Simulation summary

| Formula | Space group | Method | Total spin moment per formula unit [μB] |
|---|---|---|---|
| ZrSiTe4 | Cmc2_1 | vdW-DF3-opt2 | 0.00 |